DFT results

Crystal & Space group & Method & Result \\
\hline
CsNa$_{4}$Ag$_{3}$F$_{12}$ & #204 & r²SCAN & asymmetry parameter of the electric field gradient at Ag 0.03; electric field gradient V$_{zz}$ at F 13.8 ×10²¹ V/m²; asymmetry parameter of the electric field gradient at F 0.10 \\
LiCuIn$_{2}$Te$_{4}$ & #82 & r2SCAN+rVV10 & asymmetry parameter of the electric field gradient at Te 0.53 \\